## BaEuTi2O6 (P4/mmm, tetragonal)
PET-OMat-S (machine-learned potential) results
volume of the unit cell: 126.5 Å³
number of formula units Z: 1

## In5NAs3Sb (R3m)
SevenNet-0 (machine-learned potential) results
volume of the unit cell (hexagonal axes): 833.1 Å³
number of formula units Z: 3